Calculated properties

formula	space group	system	theory	result
Eu2F5	C2/c, monoclinic	-	DFT (r2SCAN)	site moments (Eu) 6.34 μB
CuYSeS	P3m1, trigonal	electrons in the conduction band	r2SCAN with spin–orbit coupling	highest power factor over relaxation time (300 K) 37 ×10¹⁰ W/(m K² s); highest power factor over relaxation time (600 K) 79 ×10¹⁰ W/(m K² s); highest power factor over relaxation time (900 K) 110 ×10¹⁰ W/(m K² s)